DFT results

r²SCAN+SOC gives valence-band holes in C6H6BrCdNO3 (space group P-1) (remark: The holes are so heavy that they may hop rather than move in bands, which the calculation assumes) a Seebeck coefficient at 900 K and a carrier concentration of 1e+18 cm⁻³ of 805 uV/K, a Seebeck coefficient at 900 K and a carrier concentration of 1e+19 cm⁻³ of 607 uV/K, a Seebeck coefficient at 900 K and a carrier concentration of 1e+20 cm⁻³ of 408 uV/K and a Seebeck coefficient at 900 K and a carrier concentration of 1e+21 cm⁻³ of 208 uV/K. r²SCAN+SOC predicts that valence-band holes in CaCuTeF (space group P4/nmm) has a Seebeck coefficient at 900 K and a carrier concentration of 1e+18 cm⁻³ of 692 uV/K, a Seebeck coefficient at 900 K and a carrier concentration of 1e+19 cm⁻³ of 494 uV/K, a Seebeck coefficient at 900 K and a carrier concentration of 1e+20 cm⁻³ of 303 uV/K and a Seebeck coefficient at 900 K and a carrier concentration of 1e+21 cm⁻³ of 138 uV/K. HSE06+SOC gives electrons in Ga4Sb3As (space group I-42m) a Seebeck coefficient at 900 K and a carrier concentration of 1e+18 cm⁻³ of -460 uV/K, a Seebeck coefficient at 900 K and a carrier concentration of 1e+19 cm⁻³ of -305 uV/K and a Seebeck coefficient at 900 K and a carrier concentration of 1e+20 cm⁻³ of -153 uV/K. r²SCAN+SOC gives conduction electrons in Sc2In4O9 (space group P-3c1) a Seebeck coefficient at 900 K and a carrier concentration of 1e+18 cm⁻³ of -495 uV/K, a Seebeck coefficient at 900 K and a carrier concentration of 1e+19 cm⁻³ of -300 uV/K and a Seebeck coefficient at 900 K and a carrier concentration of 1e+20 cm⁻³ of -127 uV/K. r²SCAN+SOC gives valence-band holes in CrVO4-type TlPO4 a Seebeck coefficient at 900 K and a carrier concentration of 1e+18 cm⁻³ of 780 uV/K, a Seebeck coefficient at 900 K and a carrier concentration of 1e+19 cm⁻³ of 584 uV/K, a Seebeck coefficient at 900 K and a carrier concentration of 1e+20 cm⁻³ of 387 uV/K and a Seebeck coefficient at 900 K and a carrier concentration of 1e+21 cm⁻³ of 200 uV/K. r²SCAN+SOC predicts that valence-band holes in CuSnAsS4 (space group Imma) (remark: The undoped crystal's own electrons and holes change the coefficient by 10 μV/K or more up to 10¹⁸ per cm³ at 300 K, up to 10¹⁹ at 600 K and up to 10²⁰ at 900 K, and the second set's often at heavier doping and lower temperature too. Those values, of which some even have their sign reversed, hang on the gap, and on giving electrons and holes the same relaxation time. r2SCAN usually makes a gap too narrow. HSE06 gives these bands a gap of 0.66 eV) has a Seebeck coefficient at 900 K and a carrier concentration of 1e+18 cm⁻³ of -87 uV/K, a Seebeck coefficient at 900 K and a carrier concentration of 1e+19 cm⁻³ of -50 uV/K, a Seebeck coefficient at 900 K and a carrier concentration of 1e+20 cm⁻³ of 216 uV/K and a Seebeck coefficient at 900 K and a carrier concentration of 1e+21 cm⁻³ of 159 uV/K. r²SCAN+SOC predicts that conduction electrons in BaCuScTeSe2 (space group Cmcm) (remark: The undoped crystal's own electrons and holes change the coefficient by 10 μV/K or more up to 10¹⁸ per cm³ at 600 K and up to 10¹⁹ at 900 K, and the second set's often at heavier doping and lower temperature too. Those values, of which some even have their sign reversed, hang on the gap, and on giving electrons and holes the same relaxation time. r2SCAN usually makes a gap too narrow. HSE06 gives these bands a gap of 0.93 eV) has a Seebeck coefficient at 900 K and a carrier concentration of 1e+18 cm⁻³ of 21 uV/K, a Seebeck coefficient at 900 K and a carrier concentration of 1e+19 cm⁻³ of -276 uV/K, a Seebeck coefficient at 900 K and a carrier concentration of 1e+20 cm⁻³ of -242 uV/K and a Seebeck coefficient at 900 K and a carrier concentration of 1e+21 cm⁻³ of -93 uV/K. r²SCAN+SOC predicts that holes in tetragonal CsPb2Cl5 (space group I4/mcm) has a Seebeck coefficient at 900 K and a carrier concentration of 1e+18 cm⁻³ of 808 uV/K, a Seebeck coefficient at 900 K and a carrier concentration of 1e+19 cm⁻³ of 610 uV/K, a Seebeck coefficient at 900 K and a carrier concentration of 1e+20 cm⁻³ of 411 uV/K and a Seebeck coefficient at 900 K and a carrier concentration of 1e+21 cm⁻³ of 208 uV/K.